Ce3Al4Si6 in P-3m1
functional: r2SCAN
resistivity × MFP, worst axis: 130 ×10⁻¹⁶ Ω m²
spin polarization of the current: -36 %

hexagonal YPt6Ga4 in P-6m2
functional: r2SCAN
resistivity × MFP, worst axis: 19.8 ×10⁻¹⁶ Ω m²

tetragonal TiPd6Cu in P4/mmm
functional: r2SCAN
resistivity × MFP, worst axis: 11.5 ×10⁻¹⁶ Ω m²

hexagonal Mn3FeN3 in P6_3/mmc
functional: r2SCAN
resistivity × MFP, worst axis: 40.7 ×10⁻¹⁶ Ω m²

rhombohedral Hf5P2Te4 in R-3m
functional: r2SCAN+rVV10
resistivity × MFP, worst axis: 216 ×10⁻¹⁶ Ω m²

monoclinic LaPt3Si2 in C2/m
functional: r2SCAN
resistivity × MFP, worst axis: 48.0 ×10⁻¹⁶ Ω m²

orthorhombic BaAg2ZnAl in Imm2
functional: r2SCAN
resistivity × MFP, worst axis: 28.4 ×10⁻¹⁶ Ω m²

hexagonal YAuSi in P-6m2
functional: r2SCAN
resistivity × MFP, worst axis: 15.8 ×10⁻¹⁶ Ω m²